DFT results

barium lanthanum copper oxide (BaLa4Cu5O12) [#83] by HSE → calculated band gap 2.76 eV
InGa4Sb5 [R3m] by r²SCAN → lowest optical phonon at the zone centre (negative if imaginary) 30.39 cm⁻¹, mean lattice thermal conductivity at 300 K 16.23 W/(m K), lattice thermal conductivity across the c axis at 300 K 17.93 W/(m K), mean lattice thermal conductivity at 300 K with a single isotope of each element 16.48 W/(m K) [measured: Ga0.8In0.2Sb (alloy, F-43m): thermal conductivity = 0.068 W/(cm K), or 6.8 W/(m K) (polycrystal, 300 K)]
Cs2RbTiCl6 [C2/m] by r²SCAN+U+rVV10 → magnetisation 0.036 T
barium ruthenium lead oxide (BaRuPb2O6) [#148], with the lattice vectors of CaRuPb2O6 by HSE → density of states within about 0.2 eV of the Fermi level 0.180 states/eV per atom, spin polarisation near the Fermi level 100 %, largest spin moment on one atom 1.498 μB
intermetallic VRh4Pt4 [#139] by r²SCAN → states at the Fermi level per eV per atom of its element (V 3d) 0.37, states at the Fermi level per eV per atom of its element (Rh 4d) 0.94, states at the Fermi level per eV per atom of its element (Pt 5d) 0.52
C18H33N3O5 [P1] by r²SCAN+rVV10 → elastic constant (C44) 4.4 GPa, elastic constant (C55) 2.9 GPa, elastic constant (C66) 4.7 GPa, elastic constant (C14) 2.4 GPa, elastic constant (C15) 2.4 GPa, elastic constant (C16) 1.7 GPa
amorphous Sn69In19Ga12 oxide by r²SCAN (remark: a learned potential made the glass) → static dielectric constant 14.859
zirconium titanium silicide (Zr2Ti3Si4) [#14] by r²SCAN → interband ε2 (0.5 eV) 58, interband ε2 (0.75 eV) 32, interband ε2 (1 eV) 25, interband ε2 (1.25 eV) 22, interband ε2 (1.5 eV) 21, interband ε2 (2 eV) 19